Calculated properties

Compound; Symmetry; Method; Hole deformation potential Ξh [eV]
molybdenum ditelluride; R3m, rhombohedral; strained cells' levels (r²SCAN, without spin-orbit coupling); 4.3